Simulation summary

hexagonal lanthanum oxide, Va_La-N_O by PBE0 → transition level above valence band (+2/+1) 2.80 eV, transition level above valence band (-3/-4) 3.46 eV
BaZnPF (space group No. 129), Va_P center by HSE (remark: further charges may be stable) → transition level above valence band (+2/+1) 0.09 eV, transition level below conduction band (+2/+1) 1.13 eV, transition level above valence band (+1/0) 1.21 eV, transition level below conduction band (+1/0) 0.01 eV
Ba3(BO3)P (space group P63/mmc), Si on B's site by DD-RSH-CAM → transition level above valence band (+1/0) 1.07 eV, transition level below conduction band (+1/0) 1.81 eV, transition level above valence band (0/-1) 1.55 eV, transition level below conduction band (0/-1) 1.33 eV
Ca2Pt3O8 (space group R-3m), interstitial H by r2SCAN with HSE06 band edges (remark: further charges may be stable) → transition level above valence band (+1/-1) 1.55 eV, transition level below conduction band (+1/-1) 1.37 eV
hexagonal Rb3Sb (space group P63/mmc), Sb vacancy by DD-RSH-CAM (remark: further charges may be stable) → transition level above valence band (+2/+1) 0.36 eV, transition level below conduction band (+2/+1) 0.66 eV, transition level above valence band (+1/0) 0.99 eV, transition level below conduction band (+1/0) 0.02 eV
AsSe2 (space group No. 5), Va_As center, site 4c at 0.18 0.91 0.06 by HSE (remark: From another starting structure this defect rearranged the whole cell, so a lower form exists, its energies are upper limits, and its levels may be wrong) → transition level above valence band (+1/-1) 0.97 eV, transition level below conduction band (+1/-1) 0.80 eV
BiSiTe3 (space group R-3), I on Te's site by HSE (remark: further charges may be stable) → transition level above valence band (+1/-1) 1.17 eV, transition level below conduction band (+1/-1) 0.07 eV
ordered Mg0.5Cd0.5Te (space group No. 156), Va_Te center, site 1a at 0 0 0.63 by HSE (remark: further charges may be stable) → transition level above valence band (+2/0) 1.19 eV, transition level below conduction band (+2/0) 1.03 eV, transition level above valence band (0/-2) 2.11 eV, transition level below conduction band (0/-2) 0.11 eV
ordered Hg0.5Zn0.5S (space group No. 8), Al_Zn center, site 2a at 0.49 0 0.48 by HSE → transition level above valence band (+1/0) 1.52 eV, transition level below conduction band (+1/0) 0.00 eV
wurtzite beryllium selenide, Br_Se center by HSE → transition level above valence band (+1/-1) 3.03 eV, transition level below conduction band (+1/-1) 1.09 eV
LaPS4 (space group No. 142), Cl_S center, site 32g at 0.1 0.11 0.0 by HSE (remark: further charges may be stable) → transition level above valence band (+1/-1) 2.03 eV, transition level below conduction band (+1/-1) 1.50 eV
Zr3SiO8 (space group No. 121), H_i center by HSE → transition level above valence band (+1/-1) 4.20 eV, transition level below conduction band (+1/-1) 1.46 eV
lithium hexafluorohafnate (Li2HfF6) (space group No. 162), Va_F center by HSE (remark: further charges may be stable) → transition level above valence band (+1/0) 7.73 eV, transition level below conduction band (+1/0) 2.17 eV, transition level above valence band (0/-1) 8.86 eV, transition level below conduction band (0/-1) 1.05 eV
orthorhombic distrontium silicide, Al_Si center by r2SCAN with HSE06 band edges → transition level above valence band (+1/0) 0.21 eV, transition level below conduction band (+1/0) 0.60 eV, transition level above valence band (0/-1) 0.60 eV, transition level below conduction band (0/-1) 0.22 eV
SrCa8As6 (space group No. 148), Va_Sr center by HSE → transition level above valence band (0/-1) 0.04 eV, transition level below conduction band (0/-1) 2.01 eV, transition level above valence band (-1/-2) 0.16 eV, transition level below conduction band (-1/-2) 1.89 eV
BiSbTe3 (space group No. 10), Hf_Bi center by HSE (remark: further charges may be stable) → transition level above valence band (+1/0) 0.64 eV, transition level below conduction band (+1/0) 0.00 eV
corundum-type Mg4Ta2O9, Ta_i center by DD-RSH-CAM → transition level above valence band (+4/+3) 5.07 eV, transition level below conduction band (+4/+3) 2.80 eV, transition level above valence band (+3/+2) 5.11 eV, transition level below conduction band (+3/+2) 2.76 eV
amorphous HfO2, Pt on Hf's site, mean over sites by HSE (remark: this method failed its lab check; a learned potential made the glass) → transition level above valence band (-2/-4) 3.78 eV, transition level below conduction band (-2/-4) 1.84 eV
CaZr2TeO8 (space group No. 65), N_O center, site 4j at 0 0.28 0.5 by r2SCAN with HSE06 band edges → transition level above valence band (+1/0) 1.04 eV, transition level below conduction band (+1/0) 2.89 eV, transition level above valence band (0/-1) 2.37 eV, transition level below conduction band (0/-1) 1.57 eV
Bi12SnO20 (space group No. 197), Bi_i center by HSE → transition level above valence band (+3/+1) 2.64 eV, transition level below conduction band (+3/+1) 0.88 eV
ordered CdTe0.75Se0.25 (space group No. 215), F_Se center by DD-RSH-CAM → transition level above valence band (+1/-1) 1.62 eV, transition level below conduction band (+1/-1) 0.22 eV
Ba6Te3SeS2 (space group No. 12), N_S center by HSE → transition level above valence band (0/-1) 1.41 eV, transition level below conduction band (0/-1) 0.94 eV
ordered Mg0.5Cd0.5SiAs2 (space group No. 82), Fe_Mg center by HSE → transition level above valence band (0/-1) 1.70 eV, transition level below conduction band (0/-1) 0.19 eV
lanthanum oxysulfate (La2O2(SO4)) (space group No. 15), Mg_La center by DD-RSH-CAM → transition level above valence band (+2/+1) 2.10 eV, transition level below conduction band (+2/+1) 6.45 eV, transition level above valence band (+1/-1) 2.41 eV, transition level below conduction band (+1/-1) 6.14 eV
MgBeSi2P4 (space group I-4), Be vacancy by r2SCAN with HSE06 band edges → transition level above valence band (+2/+1) 0.63 eV, transition level below conduction band (+2/+1) 1.34 eV, transition level above valence band (-1/-2) 1.15 eV, transition level below conduction band (-1/-2) 0.83 eV
glassy Nb28.57O71.43, electrons trapped by the film itself, mean over sites by r²SCAN (remark: the same calculation in HSE06 failed its lab check; a learned potential made the glass) → transition level above valence band (0/-1) 3.15 eV, transition level above valence band (-1/-2) 3.24 eV, transition level above valence band (0/-2) 3.20 eV
C2H9BKN (space group No. 14), Va_N center by HSE → transition level above valence band (+1/0) 1.60 eV, transition level below conduction band (+1/0) 3.42 eV, transition level above valence band (0/-1) 3.33 eV, transition level below conduction band (0/-1) 1.69 eV
stannite Cu2CdGeSe4 (space group I-42m), Cu vacancy by HSE → transition level above valence band (0/-1) 0.05 eV, transition level below conduction band (0/-1) 0.80 eV
CuAuSe4 (space group No. 11), N_Se center, site 2e at 0.57 0.25 0.63 by r2SCAN with HSE06 band edges → transition level above valence band (0/-1) 0.11 eV, transition level below conduction band (0/-1) 0.37 eV
ZnGaON (space group No. 29), Ni_Zn center by HSE → transition level above valence band (+1/0) 0.51 eV, transition level below conduction band (+1/0) 2.16 eV
ordered Mg0.75Hg0.25Se (space group No. 215), H_i center by r2SCAN+rVV10 with HSE06 band edges → transition level above valence band (+1/-1) 1.87 eV, transition level below conduction band (+1/-1) 0.46 eV
gallium nitride (GaN), Sc_Ga-B_Ga by HSE → transition level above valence band (+1/0) 0.38 eV, transition level below conduction band (+1/0) 2.82 eV